DFT results

Compound & Symmetry & System & Functional & Remark & Result \\
\hline
NaLi11Ag6BiSb5 & Pmm2 & - & r2SCAN & - & density 5.78 g/cc; energy relative to competing phases 27 meV/atom; cohesive energy per atom 2.58 eV/atom \\
amorphous Al3O3N & - & electrons trapped by the film itself, mean over sites & r2SCAN & the same calculation in HSE06 failed its lab check in oxides; a learned potential made the glass & (0/-) level relative to the valence band maximum 4.13 eV; (-/2-) level relative to the valence band maximum 3.58 eV; (0/2-) level relative to the valence band maximum 3.85 eV \\
Cu2In & Fd-3m & - & r2SCAN & - & absorptive part of the interband relative permittivity at 3 eV 9.4; absorptive part of the interband relative permittivity at 5 eV 6.8 \\
BaCuTeO6 & P312 & - & r2SCAN & - & calculated band gap Eg 0.00 eV \\
GaTiSbO6 & P4_2nm & - & r2SCAN & - & magnitude of e²qQ/h at the Ti site 14.3 MHz; highest ν_NQR(Ti) 2.92 MHz; principal EFG component Vzz at the Sb site -4.50 ×10²¹ V/m²; asymmetry parameter of the electric field gradient at Sb 0.20; magnitude of e²qQ/h at the Sb site 59.1 MHz; highest ν_NQR(Sb) 17.6 MHz \\
Sr3Zn2Sn4 & C2/m & - & r2SCAN & - & V/N 28.4 Å³ per atom \\
PtGeF6 & C2/m & - & HSE06 & - & optical dielectric constant 2.49; refractive index n 1.58; refractive index anisotropy (Δn) 0.127; reflectance R (hν < Eg) 0.050; electronic part of the polarisability (αel) 8.09 Å³ per formula unit \\
SrNb4O6(001) (P4/mmm)/VIr3(100) (Pm-3m) interface & - & - & r2SCAN+rVV10 & - & work of separation 2.18 J m⁻²; shortest film–substrate distance 2.12 Å; contact potential Vc -2.06 eV \\